Calculated properties

Within VASP (RPBE), Ir(111)-supported Pd$_3$Rh with an applied strain of +2% at 50 °C is found to have a d-band centre of -1.99 eV, a lowest exchange energy with the second layer of 0.09 eV, a CO adsorption energy of -1.67 eV, a M-CO stretch of atop CO of 478 cm⁻¹ and a C-O stretch of atop CO of 2021 cm⁻¹. Within RPBE, Cu-covered Ir(111) under a strain of +2% at 0 °C is found to have a d-band centre of -2.09 eV and a lowest exchange energy with the second layer of 0.91 eV.